We ran r²SCAN on an AsCoNb(001) slab (Pnma) (Nb-terminated, with As beneath) and found that its atom-projected moment m of the Co atoms closest to the surface is 1.54 μB.